- La3Pd4Sn6 (Pnma): r²SCAN average QTAIM charge of La 1.53 e, average QTAIM charge of Pd -1.01 e, average QTAIM charge of Sn -0.09 e
- TaCu3S2Te2 (Cmm2), +1.5% uniaxial strain along [010]: r²SCAN frequency of the lowest Γ-point optical mode (negative values denote imaginary frequencies) 69.26 cm-1, ε_∞ (isotropic average) 7.150, long-wavelength index of refraction (isotropic average) 2.674
- CdTaNi2 (P4/mmm): HSEsol near-Fermi-level density of states (DOS, window half-width ≈ 0.2 eV) 0.262 states/eV per atom, mean Fermi speed 6.882 10⁵ m/s
- SnCaTeO6 (P312), at 600 K: r²SCAN intragrain lattice thermal conductivity along a for a grain size of 100 nm 4.6 W/m·K, phonon thermal conductivity in the b direction inside one 100 nm grain 4.6 W/m·K, κ_L ∥ c (within one 100 nm grain) 2.0 W/m·K
- Sr3GeSe (Pnma): r²SCAN net magnetization 0.0 μB per atom
- SmO2H2Cl (Pnma): r²SCAN frequency of the highest phonon mode 3734 cm-1, frequency of the highest longitudinal optical (LO) mode at the Γ point 3734 cm-1, ⟨ω_ph⟩ 731 cm-1, Debye temperature from the mean phonon frequency 1402 K, width of the largest phonon bandgap 2854 cm-1, zero-point energy correction 135.9 meV atom⁻¹
- PaOTeI (R3m): r²SCAN+rVV10 shifted to the HSE06 gap calculated absorption threshold measured from the band-gap energy 0.10 eV, lowest photon energy with direct absorption coefficient α_dir ≥ 10 μm⁻¹ 1.26 eV, α_dir(589 nm) 35 per μm, limiting efficiency of a 0.5-micrometre-thick solar cell based on the direct absorption spectrum 23.7 %
- WGaLaO6 (R3): r²SCAN cell volume per atom 13 Å3/atom
- CrZnAgF6 (P-31c): r²SCAN+U shifted to the HSE06 gap index of refraction at 589 nm for light polarized perpendicular to the c-axis 1.58, refractive index at 589 nm for light polarized along c 1.56
- CuScMgTe3 (P2_1/m): GGA-PBEsol (remark: without LO-TO splitting) highest Γ-point phonon frequency 238 cm-1
- SnCdCu2Se2S2 (C2), Sb replacing Sn, in the growth that favours it most: r²SCAN with HSE06 band edges formation energy for E_F in the middle of the band gap 0.70 eV
- PtNi2Sc5 (I4/mcm): r²SCAN heat of formation -0.6 eV/atom
- Pt2Ni5 (C2/m), (100) facet, outermost layer Ni, subsurface Ni and Ni and, on the other side, outermost layer Ni, subsurface Ni and Pt: r²SCAN average surface energy of the two slab faces 2.43 J/m^2, average isotropic surface stress (positive = tensile) 1.5 N/m
- Ti4Nd3SrO12 (Pm): r²SCAN shear modulus μ 84 GPa, Young's modulus of elasticity 219 GPa
- Tl3TeCl7 (Cm): r²SCAN r²SCAN energy gap without spin-orbit interaction 2.50 eV
- Ba2H2O2ClBr (P3m1): HSE heat of formation -2.2 eV/atom
- MgZnCdSe2Te (Cm): r²SCAN+rVV10 alloy formation enthalpy from the P3m1 parent compounds MgZn2Se2Te and MgCd2Se2Te -0.051 meV atom⁻¹
- AlNi3O6 (P-3m1): r²SCAN+U volumetric mass density 5.02 g/cc, decomposition energy ΔE_d (compound minus competing phases) 82 meV atom⁻¹, density of states at the Fermi level 0.19 per eV per atom
- Ta16Cu9O48 (Fmmm): r²SCAN cell volume per atom 12 Å3/atom
- chalcopyrite zinc tin arsenide, -1.6% uniaxial strain along [001]: HSE frequency of the lowest Γ-point optical mode (negative values denote imaginary frequencies) 65.68 cm-1
- HgZn2Te3 (Imm2): DD-r²SCANH with spin-orbit coupling E_g^dir − E_g (DD-r2SCANH) 0.00 eV
- Y6SbAs2P3 (C2/m): r²SCAN (remark: metallic, and in good metals electrons carry most of the heat) K/G 1.46, longitudinal sound velocity v_L 5.56 km s⁻¹, shear wave velocity 3.33 km s⁻¹, average speed of sound 3.68 km s⁻¹, Debye temperature (Θ_D) 377 K, minimal lattice thermal conductivity (k_min) 0.80 W/m·K
- Mg2GeTe4 (I-42m): HSE calculated band gap 1.7 eV
- VNa8P4 (Fd-3m): r²SCAN μ_0M 0.039 T, spin polarization at the Fermi level 100 %
- AgPO3 (P21/c): r²SCAN ΔE_hull 14 meV atom⁻¹, atomisation energy per atom 4.65 eV/atom, volumetric mass density 4.69 g/cc
- In2SiTe6 (C2/c), holes: r²SCAN + spin-orbit coupling (remark: The undoped crystal's own electrons and holes change the coefficient by 10 μV/K or more up to 10¹⁹ per cm³ at 900 K, and the second set's often at heavier doping and lower temperature too. Those values, of which some even have their sign reversed, hang on the gap, and on giving electrons and holes the same relaxation time. r2SCAN usually makes a gap too narrow. HSE06 gives these bands a gap of 1.22 eV) Seebeck coefficient (1e+18 cm⁻³ doping, 600 K) 678 μV K⁻¹, Seebeck coefficient (1e+19 cm⁻³ doping, 600 K) 489 μV K⁻¹, Seebeck coefficient (1e+20 cm⁻³ doping, 600 K) 292 μV K⁻¹, Seebeck coefficient (1e+21 cm⁻³ doping, 600 K) 103 μV K⁻¹
- La4Cu2O (I4/mmm): vdW-DF-C09 near-Fermi-level density of states (DOS, window half-width ≈ 0.4 eV) 0.825 states/eV per atom
- KFe(HSO4)(SO4)·2H2O (P1): HSE calculated band gap 4.3 eV
- SnPb3O6 (R-3): GGA-PBEsol (remark: without LO-TO splitting) highest Γ-point phonon frequency 636 cm-1
- Ti2SrO5 (Cmcm): r²SCAN ε(0) 66
- GaAg2BO4 (I-4): r²SCAN elastic stiffness C11 218 GPa, elastic stiffness C12 126 GPa, elastic stiffness C13 134 GPa, elastic stiffness C33 164 GPa, elastic stiffness C44 34.7 GPa, elastic stiffness C66 36.2 GPa
- Re7B3 (P6_3mc): r²SCAN elastic stiffness C11 620 GPa, elastic stiffness C12 284 GPa, elastic stiffness C13 277 GPa, elastic stiffness C33 588 GPa, elastic stiffness C44 139 GPa